EV93 gives AlGaF6 (R-3) a mean high-frequency relative permittivity of 2.070, a directionally averaged long-wavelength refractive index of 1.439 and an optical anisotropy Δn (n_e − n_o) of 0.004.

GGA-PBEsol predicts that In2ScAsS3 (Cm) (remark: doubtful) has a mean high-frequency relative permittivity of 6.890 and a directionally averaged long-wavelength refractive index of 2.625.

r2SCAN+D3(BJ) gives ZnCd₄S₄Se (R3m) a mean high-frequency relative permittivity of 5.689 and a directionally averaged long-wavelength refractive index of 2.385.

r2SCAN+D3(BJ) gives Hf₂Na₂O₅ (C2/m) (+0.75% strain applied along the [100] axis) a mean high-frequency relative permittivity of 2.890 and a directionally averaged long-wavelength refractive index of 1.700.

In the lab, YOF (P4/nmm) shows a refractive index of 1.728 (tetragonal, at 589 nm, middle principal value). DFT-LDA gives tetragonal yttrium oxyfluoride (P4/nmm) a mean high-frequency relative permittivity of 3.447, a directionally averaged long-wavelength refractive index of 1.857 and an optical anisotropy Δn (n_e − n_o) of -0.134.

GGA-PBEsol predicts that SnSrAuAgCl₆ (R3) has a mean high-frequency relative permittivity of 4.111 and a directionally averaged long-wavelength refractive index of 2.027.

GGA-PBEsol predicts that Ga₂InP₃ (Cmc2₁) ((100) in-plane biaxial strain of +1.2%) (remark: doubtful) has a mean high-frequency relative permittivity of 10.80 and a directionally averaged long-wavelength refractive index of 3.287.

DFT-LDA predicts that NiSrSeO₆ (P312) (at p = 2 GPa) (remark: doubtful) has a mean high-frequency relative permittivity of 5.804 and a directionally averaged long-wavelength refractive index of 2.409.

DFT-LDA predicts that ZnLiCsTe₂ (I4̄m2) has a mean high-frequency relative permittivity of 6.276, a directionally averaged long-wavelength refractive index of 2.505 and an optical anisotropy Δn (n_e − n_o) of -0.244.

r2SCAN+D3(BJ)-ATM predicts that Bi₃Cs₃Te₂SSe₃ (Cm) has a mean high-frequency relative permittivity of 8.438 and a directionally averaged long-wavelength refractive index of 2.905.

GGA-PBEsol gives AgCuMgSiSe₄ (I4̄) (remark: doubtful) a mean high-frequency relative permittivity of 8.349 and a directionally averaged long-wavelength refractive index of 2.889.

GGA-PBEsol gives SnHgCs₂Se₄ (I4̄) (remark: doubtful) a mean high-frequency relative permittivity of 6.403 and a directionally averaged long-wavelength refractive index of 2.530.

GGA-PBEsol predicts that SrLiP (Pnma) (remark: doubtful) has a mean high-frequency relative permittivity of 8.411 and a directionally averaged long-wavelength refractive index of 2.900.

GGA-PBEsol predicts that Zn₅MgS₄Te₂ (Cm) (using the CdZn₅S₄Te₂ cell parameters) (remark: doubtful) has a mean high-frequency relative permittivity of 6.739 and a directionally averaged long-wavelength refractive index of 2.596.

r²SCAN gives HgNa₂Br₃Cl (Amm2) a mean high-frequency relative permittivity of 3.196 and a directionally averaged long-wavelength refractive index of 1.788.

GGA-PBEsol predicts that WSr₂O₅ (C2/c) has a mean high-frequency relative permittivity of 4.522 and a directionally averaged long-wavelength refractive index of 2.127.

GGA-PBEsol predicts that Na4H4TeS3 (P1) (remark: doubtful) has a mean high-frequency relative permittivity of 5.609 and a directionally averaged long-wavelength refractive index of 2.368.

GGA-PBEsol predicts that Cs2TaOBr4Cl (I4mm) has a mean high-frequency relative permittivity of 3.391, a directionally averaged long-wavelength refractive index of 1.841 and an optical anisotropy Δn (n_e − n_o) of -0.156.

N12 predicts that AuRb₂Cs₃Sb₂ (R3̄m) (remark: doubtful) has a mean high-frequency relative permittivity of 7.711 and a directionally averaged long-wavelength refractive index of 2.777.

GGA-PBEsol gives Sr₂Ca₂SbBiO (I4mm) (-2% strain applied along the [001] axis) (remark: doubtful) a mean high-frequency relative permittivity of 9.629 and a directionally averaged long-wavelength refractive index of 3.103.

GGA-PBEsol gives RhRbCs₂F₆ (R3̄) a mean high-frequency relative permittivity of 2.559, a directionally averaged long-wavelength refractive index of 1.600 and an optical anisotropy Δn (n_e − n_o) of 0.002.

r2SCAN+D3(BJ) gives CuAu₂FrSe₂ (C2/m) a mean high-frequency relative permittivity of 5.304 and a directionally averaged long-wavelength refractive index of 2.303.

GGA-PBEsol gives KRbN₆ (I422) a mean high-frequency relative permittivity of 2.602, a directionally averaged long-wavelength refractive index of 1.613 and an optical anisotropy Δn (n_e − n_o) of -0.226.

GGA-PBEsol predicts that GaAg₂BSSe₃ (P1) (remark: doubtful) has a mean high-frequency relative permittivity of 9.193 and a directionally averaged long-wavelength refractive index of 3.032.

r²SCAN predicts that PdP2S6 (Pmna) has a mean high-frequency relative permittivity of 7.049 and a directionally averaged long-wavelength refractive index of 2.655.

r²SCAN predicts that V₂PbSrO₈ (P3̄) (using the SrGeV₂O₈ cell parameters) has a mean high-frequency relative permittivity of 4.180, a directionally averaged long-wavelength refractive index of 2.045 and an optical anisotropy Δn (n_e − n_o) of -0.025.

r²SCAN gives CaInAlCl5F (P1) a mean high-frequency relative permittivity of 2.996 and a directionally averaged long-wavelength refractive index of 1.731.

GGA-PBEsol predicts that CuBiO₂ (P6₃/mmc) (remark: doubtful) has a mean high-frequency relative permittivity of 6.899 and a directionally averaged long-wavelength refractive index of 2.627.

r2SCAN+D3(BJ)-ATM gives CdSrO₂ (Pnma) (remark: doubtful) a mean high-frequency relative permittivity of 4.484 and a directionally averaged long-wavelength refractive index of 2.118.